rutile GeO2 in P42/mnm, Ga on Ge's site next to interstitial H; hybrid DFT (HSE06); E$_b$ for Fermi level at the valence band maximum (isolated defects minus complex): 0.37 eV; E$_b$ for Fermi level in the middle of the gap (isolated defects minus complex): 0.60 eV; E$_b$ for Fermi level at the conduction band minimum (isolated defects minus complex): 0.60 eV; E$_b$ for neutral defects (isolated defects minus complex): 4.11 eV